Computed values

According to r²SCAN, BaAu6Ge3 (R3) has a n(Ge 4p) per atom summed over filled states of 3.0 and an occupied Ge 4p band center relative to the Fermi level of -3.65 eV.
At the r²SCAN level, Ca3Ni6Ge2 (Im-3m) shows an incompressibility K of 94.1 GPa.
According to HSE06, La3NbO7 (Cmcm) (+3.6% shear strain between [001] and [100]) has a calculated E_gap of 4.46 eV. Experimentally, unstrained La3NbO7 (phase not stated) has a band gap of 3.9 eV (powder).
According to r²SCAN, pectolite (NaCa2Si3O8(OH)) has an elastic constant C44 of 67.6 GPa, an elastic constant C55 of 27.5 GPa, an elastic constant C66 of 34.6 GPa, an elastic constant C14 of -0.5 GPa, an elastic constant C15 of -0.7 GPa and an elastic constant C16 of -4.6 GPa.